KCu2NbSe4 [Ama2], Ho on Cu's site, site 4b at 0.25 0.39 0.25 by r²SCAN+rVV10 with HSE06 band edges (remark: further charges may be stable) -> number of unpaired electrons outside 4f shells in charge state +2 0.00, number of unpaired electrons outside 4f shells in charge state +1 1, number of unpaired electrons outside 4f shells in charge state -1 1
RbSmO$_{2}$ [R$\bar{3}$m], native samarium interstitial (Sm$_\text{i}$) by r²SCAN with HSE06 band edges (remark: further charges may be stable) -> number of unpaired electrons outside 4f shells in charge state +3 0.00, number of unpaired electrons outside 4f shells in charge state +2 1, number of unpaired electrons outside 4f shells in charge state +1 2
Tb2SiCl2 [P-3m1], Fe on Tb's site by r²SCAN+rVV10 with HSE06 band edges -> number of unpaired electrons outside 4f shells in charge state -1 4
Bi2MgO4 [C2/m], Sm on Bi's site by r²SCAN with HSE06 band edges -> number of unpaired electrons outside 4f shells in charge state +1 1, number of unpaired electrons outside 4f shells in charge state 0 0.00
NaCuZrS$_{3}$ [Cmcm], substitutional terbium on the sodium site (TbNa) by r²SCAN with HSE06 band edges (remark: further charges may be stable) -> number of unpaired electrons outside 4f shells in charge state +2 0.00, number of unpaired electrons outside 4f shells in charge state +1 1
double perovskite Ba$_{2}$TmNbO$_{6}$, substitutional europium on the thulium site (EuTm) by r²SCAN with HSE06 band edges -> number of unpaired electrons outside 4f shells in charge state +2 4, number of unpaired electrons outside 4f shells in charge state +1 5, number of unpaired electrons outside 4f shells in charge state 0 6, number of unpaired electrons outside 4f shells in charge state -1 7
brannerite-type MgV2O6 [C2/m], Dy on Mg's site by r²SCAN with HSE06 band edges (remark: further charges may be stable) -> number of unpaired electrons outside 4f shells in charge state +1 0.00, number of unpaired electrons outside 4f shells in charge state 0 1
ordered W$_{0.5}$Mo$_{0.5}$Se$_{2}$ [P$\bar{6}$m2], substitutional gadolinium on the tungsten site (GdW) by r²SCAN+rVV10 with HSE06 band edges (remark: further charges may be stable) -> number of unpaired electrons outside 4f shells in charge state 0 3